K3LuBr6 (space group R-3c) by r2SCAN+rVV10 => atomic volume 34 A^3/atom